- FeB4O7 (space group P21/m), at 300 K: r2SCAN+U median phonon mean free path for heat conduction 28 nm, median v_g (heat carriers) 4.9 km s⁻¹, median phonon scattering time for heat-carrying modes 5.9 ps
- GaAlSbAs (space group R3m), at 300 K: r2SCAN+rVV10 median phonon mean free path for heat conduction 170 nm, median v_g (heat carriers) 2.5 km s⁻¹, median phonon scattering time for heat-carrying modes 69 ps
- La4CuO7 (space group C2/m), at 300 K: r²SCAN median phonon mean free path for heat conduction 25 nm, median v_g (heat carriers) 2.9 km s⁻¹, median phonon scattering time for heat-carrying modes 8.8 ps
- CuAl5Se8 (space group C2), at 600 K: r²SCAN median phonon mean free path for heat conduction 62 nm, median v_g (heat carriers) 2.5 km s⁻¹, median phonon scattering time for heat-carrying modes 21 ps
- Ti2Ru3Sb2 (space group R3m), at 300 K: r²SCAN median phonon mean free path for heat conduction 48 nm, median v_g (heat carriers) 2.9 km s⁻¹, median phonon scattering time for heat-carrying modes 16 ps
- beta-anhydrous magnesium sulfate, at 300 K: r²SCAN median phonon mean free path for heat conduction 30 nm, median v_g (heat carriers) 3.2 km s⁻¹, median phonon scattering time for heat-carrying modes 9.1 ps
- Ge2TeS2 (space group Cc), at 600 K: r2SCAN+rVV10 median phonon mean free path for heat conduction 5.2 nm, median v_g (heat carriers) 1.3 km s⁻¹, median phonon scattering time for heat-carrying modes 3.7 ps
- ZnNi4O5 (space group C2/m), at 600 K: r2SCAN+U median phonon mean free path for heat conduction 39 nm, median v_g (heat carriers) 3.6 km s⁻¹, median phonon scattering time for heat-carrying modes 9.9 ps
- inverse trirutile Cr2WO6, at 600 K: r2SCAN+U median phonon mean free path for heat conduction 59 nm, median v_g (heat carriers) 3.8 km s⁻¹, median phonon scattering time for heat-carrying modes 12 ps
- ZnInCrSe4 (space group Imma), at 600 K: r²SCAN median phonon mean free path for heat conduction 45 nm, median v_g (heat carriers) 2.2 km s⁻¹, median phonon scattering time for heat-carrying modes 18 ps
- Zn4SeS3 (space group P-43m), at 300 K: r²SCAN median phonon mean free path for heat conduction 320 nm, median v_g (heat carriers) 2.8 km s⁻¹, median phonon scattering time for heat-carrying modes 86 ps
- CaHfN2 (space group R-3m), at 300 K: r²SCAN median phonon mean free path for heat conduction 29 nm, median v_g (heat carriers) 3.5 km s⁻¹, median phonon scattering time for heat-carrying modes 8.7 ps
- spinel cobaltosic oxide, at 600 K: r2SCAN+U median phonon mean free path for heat conduction 72 nm, median v_g (heat carriers) 4.0 km s⁻¹, median phonon scattering time for heat-carrying modes 18 ps
- montebrasite (LiAl(PO4)(OH)), at 300 K: r²SCAN median phonon mean free path for heat conduction 36 nm, median v_g (heat carriers) 4.7 km s⁻¹, median phonon scattering time for heat-carrying modes 7.4 ps
- Nowotny–Juza lithium zinc nitride, at 300 K: r²SCAN median phonon mean free path for heat conduction 29 nm, median v_g (heat carriers) 3.5 km s⁻¹, median phonon scattering time for heat-carrying modes 8.8 ps
- NaMnCrF6 (space group P321), at 600 K: r2SCAN+U median phonon mean free path for heat conduction 9.4 nm, median v_g (heat carriers) 2.3 km s⁻¹, median phonon scattering time for heat-carrying modes 3.7 ps